Calculated properties

When BeSrCaFeO<sub>6</sub> (F-43m, cubic) is calculated with OFR2 (remark: another spin order may be lower), the total spin moment per formula unit is 4.00 μB.